{"formula": "RbFe2S3", "sg": "Cmcm", "xc": "r2SCAN meta-GGA", "calculated band-gap energy [eV]": 1.38}
{"formula": "VRuFeIn", "sg": "F-43m", "xc": "HSE06 hybrid DFT", "remark": "doubtful", "calculated band-gap energy [eV]": 0.87}
{"formula": "RbAgOsCl6", "sg": "P1", "xc": "HSE06 hybrid DFT", "calculated band-gap energy [eV]": 1.28}
{"formula": "Y6TiF22", "sg": "P-1", "xc": "r2SCAN+rVV10", "calculated band-gap energy [eV]": 4.39}
{"formula": "In3SCl7", "sg": "P3m1", "xc": "r2SCAN+rVV10", "calculated band-gap energy [eV]": 3.27}
{"formula": "WAs2", "sg": "Cmc21", "xc": "r2SCAN meta-GGA", "calculated band-gap energy [eV]": 0.00}
{"formula": "V3Tc3MnRu", "sg": "R-3m", "xc": "r2SCAN meta-GGA", "calculated band-gap energy [eV]": 0.00}
{"formula": "ordered HfS0.4Se1.2Te0.4", "sg": "P3m1", "case": "(0001) biaxial strain, ε = -1.2%", "xc": "HSE06+D3(BJ)", "calculated band-gap energy [eV]": 0.00}
{"formula": "KLa2F7", "sg": "Cmmm", "xc": "HSE06 hybrid DFT", "calculated band-gap energy [eV]": 7.98}
{"formula": "CsKRb2Li4Te4", "sg": "I4mm", "case": "-0.75% biaxial strain in the (001) plane", "xc": "HSE06 hybrid DFT", "calculated band-gap energy [eV]": 3.08}
{"formula": "PtC2O4N3H8Cl2", "sg": "P-1", "xc": "HSE06 hybrid DFT", "calculated band-gap energy [eV]": 4.21}
{"formula": "AgI", "sg": "P63mc", "xc": "optB86b-vdW", "calculated band-gap energy [eV]": 1.37, "measured": "AgI (phase not stated): band gap 2.8 eV (direct)"}
{"formula": "RbYP4O12", "sg": "C2/c", "xc": "r2SCAN+rVV10", "calculated band-gap energy [eV]": 6.35}
{"formula": "C11H10O4", "sg": "P-1", "xc": "HSE06 hybrid DFT", "calculated band-gap energy [eV]": 3.58}
{"formula": "As4Se5", "sg": "P21/m", "case": "at 6 GPa", "xc": "HSE06+D3(BJ)", "calculated band-gap energy [eV]": 0.91}
{"formula": "C10H18N2O2", "sg": "P-1", "xc": "HSE06 hybrid DFT", "calculated band-gap energy [eV]": 5.74}